{"compound": "a-Ta28.57O71.43", "system": "substitutional As on the Ta site", "method": "HSE06", "remark": "this method failed its lab check; a learned potential made the glass", "std. dev. of the +1/0 charge transition level (above VBM, over sites) [eV]": 0.21, "std. dev. of the 0/-1 charge transition level (above VBM, over sites) [eV]": 0.33, "std. dev. of the -1/-2 charge transition level (above VBM, over sites) [eV]": 0.35, "std. dev. of the 0/-2 charge transition level (above VBM, over sites) [eV]": 0.26}